Computed values

HSE06 hybrid DFT run on monoclinic SnNa2Cl4F2 [C2/m, no. 12] finished: CBM effective mass = 0.59 m₀
r2SCAN+U run on triclinic ZrCrO4 [P1, no. 1] finished: modulus of rigidity (G) = 80.9 GPa, elastic modulus (E) = 215 GPa, Poisson ratio = 0.33, mass per unit volume = 5.16 g cm⁻³, inverse volume compressibility = 206 GPa, universal elastic anisotropy index = 0.24
r2SCAN meta-GGA run on AgPaS3 [Pmc21] finished: occupation n_4d per Ag atom = 9.8, band center ε_4d − EF of occupied Ag states = -3.63 eV, occupation n_6d per Pa atom = 2.7, occupation n_5f per Pa atom = 1.7, band center ε_5f − EF of occupied Pa states = -2.01 eV, occupation n_3p per S atom = 4.4
r2SCAN meta-GGA run on La2PtAl3 [R-3m] finished: average DOS within approximately ±0.2 eV of the Fermi level = 0.512 states/eV per atom, Drude plasma energy ħω_p averaged over directions = 4.153 eV, in-plane Drude plasma frequency = 3.967 eV, Drude ħω_p (c-axis component) = 4.502 eV, bulk resistivity × MFP, directional mean = 16.89 10⁻¹⁶ Ω m², bulk resistivity × MFP, basal plane = 18.54 10⁻¹⁶ Ω m²
r2SCAN meta-GGA run on monoclinic Fe2ZrScSi2C [Cm, no. 8] finished: main component Vzz of the EFG tensor at Sc = 0.59 ×10²¹ V/m², Sc quadrupolar asymmetry parameter ηQ = 0.36, unsigned quadrupole coupling constant (QCC) of Sc = 3.16 MHz, highest zero-field quadrupole resonance frequency of the Sc nuclei = 0.668 MHz, main component Vzz of the EFG tensor at Zr = 1.64 ×10²¹ V/m², Zr quadrupolar asymmetry parameter ηQ = 0.22
r2SCAN with HSE06 band edges run on Ba on InAs(100) (remark: this method failed a lab check: a barrier's change between two contacts on one III–V crystal; this method failed a lab check: a barrier's change between two nitrides or other such compounds on Si or Ge) finished: electron Schottky barrier = -0.683 eV, hole Schottky barrier = 0.933 eV
r2SCAN meta-GGA run on tetragonal InPt4La2Ge3 [P-4m2, no. 115] finished: width of the photon-energy range with hyperbolic dispersion = 0.00 eV, mean ε2 over 800–2500 nm (interband only, no Drude term) = 33
r2SCAN+rVV10 run on P63/mmc La(0001) on I41md TaP(001), fit 3 finished: shortest film–substrate distance = 3.15 Å, work function difference (film minus the substrate) = -1.20 eV
Boltzmann equation in PET-MAD, on a structure that the potential relaxed and DFT didn't run on rhombohedral NaGeBr3 [R3c, no. 161], temperature: 300 finished: MLIP-predicted mean relative line width of the phonon modes at 300 K from the Peierls-Boltzmann equation = 10.20 %
r2SCAN meta-GGA run on tetragonal ZnRh5Sc2B2 [P4/mbm, no. 127] finished: mass per unit volume = 8.78 g cm⁻³, energy relative to competing phases = -95 meV/atom, cohesive energy Ec = 5.78 eV/atom, density of states at the Fermi energy = 0.45 per eV per atom
r2SCAN meta-GGA run on orthorhombic ZrP2 (zirconium diphosphide) [Pnma, no. 62], (001)-oriented surface finished: γ_surf = 1.36 J m-2
r2SCAN meta-GGA run on monoclinic Ga3ZnSr3 [C2/m, no. 12] finished: occupation n_3d per Zn atom = 10, band center ε_3d − EF of occupied Zn states = -7.21 eV, occupation n_4s per Ga atom = 1.5, band center ε_4s − EF of occupied Ga states = -5.92 eV, occupation n_4p per Ga atom = 3.0, band center ε_4p − EF of occupied Ga states = -1.54 eV
r2SCAN meta-GGA run on orthorhombic Co2BaS3 [Cmcm, no. 63], N substituting for S (4-fold site), 1 out of 12 finished: lattice constant a = 8.623 Å, b lattice parameter = 11.20 Å, c = 5.213 Å, mean dopant-site bond length (CN = 4) = 1.839 Å, relative change in mean atomic volume = -3.501 %
r2SCAN meta-GGA run on 2H-molybdenum disulfide [P6_3/mmc, no. 194], defect pair of a missing Mo atom and H at an interstitial site finished: pairing energy for v_Mo[-1] + H_i[+1] ⇌ (v_Mo-H_i)[0] (isolated defects minus complex) = 1.63 eV, pairing energy for v_Mo[-2] + H_i[+1] ⇌ (v_Mo-H_i)[-1] (isolated defects minus complex) = 2.01 eV, pairing energy for v_Mo[-2] + H_i[0] ⇌ (v_Mo-H_i)[-2] (isolated defects minus complex) = 2.06 eV
r2SCAN+rVV10 run on Fm-3m HoTe(100)/Pmc2_1 ScAlN2(010) [wurtzite (10-10)] junction (remark: this method failed a lab check: work of separation) finished: work of separation = 1.56 J m-2
r2SCAN meta-GGA run on hexagonal CoMoP [P-62m, no. 189] finished: average atomic basin volume of molybdenum from Bader analysis = 12.9 Å³, average atomic basin volume of cobalt from Bader analysis = 10.0 Å³, average atomic basin volume of phosphorus from Bader analysis = 13.0 Å³